Computed values

low quartz (silica), Mg-vacancy pair (MgSi–VO) by HSE06 (remark: the host may rearrange around Mg_Si(0)) → binding energy (positive if they attract) (between neutral defects) 5.62 eV